When tetragonal SrRhSi (P4/nmm) is calculated with r2SCAN+rVV10, the layer strain when freed is 0.0 %, the layer spacing in the crystal is 8.81 Å and the shortest contact between layers is 4.45 Å.
When CuAlP2Se6 (R3) is calculated with r2SCAN+rVV10, the layer strain when freed is 0.0 %, the layer spacing in the crystal is 6.69 Å and the shortest contact between layers is 3.83 Å.